Computed values

crystal, space group, functional, result
Ti2Si3, "Fmmm, no. 69", r2SCAN meta-GGA, volume of the conventional unit cell 585.6 Å³; number of atoms in the cell 40; volume per atom 14.64 Å³
Ti2N, "R-3m, no. 166", BLYP, "volume of the conventional unit cell (hexagonal axes, Z = 3) 117.2 Å³"
RbNaSiO3, "Pc, no. 7", r2SCAN meta-GGA, unit cell volume 362.4 Å³; number of formula units Z 4
B2 CoGa, -, r2SCAN meta-GGA, unit cell volume 23.19 Å³; number of formula units Z 1; volume per atom 11.59 Å³
Ba2OsBiO6, R-3, DFT-LDA, "volume of the unit cell (hexagonal axes, 30 atoms) 447.7 Å³"
MoMn2Ga, "P4/mmm, no. 123", GGA-PBEsol, cell volume (4 atoms) 50.21 Å³; volume per atom 12.55 Å³
Tl3VS4, "I-43m, no. 217", GGA-PBEsol, volume of the unit cell 412.0 Å³; number of atoms in the cell 16; volume per atom 25.75 Å³
hcp Ru, -, DFT-LDA, unit cell volume (2 atoms) 26.17 Å³; volume per atom 13.08 Å³
NiPd3Au3Al, "Ama2, no. 40", GGA-PBEsol, volume of the conventional unit cell 473.3 Å³; number of formula units Z 4
VNiSi, F-43m, MACE-MPA-0 (machine-learned potential), cell volume V (12 atoms) 164.6 Å³
YbPd3, Pm-3m, HSE06 hybrid DFT, unit cell volume 70.02 Å³; number of atoms in the cell 4; volume per atom 17.51 Å³
ScCsSe2O8, "P-3m1, no. 164", MACE-MPA-0 (machine-learned potential), unit cell volume (12 atoms) 239.0 Å³